Computed values

PET-MAD-S 1.6 (machine-learned potential) gives Ag3BrI2 (Imm2, No. 44) a unit cell volume (12 atoms) of 405.8 Å³.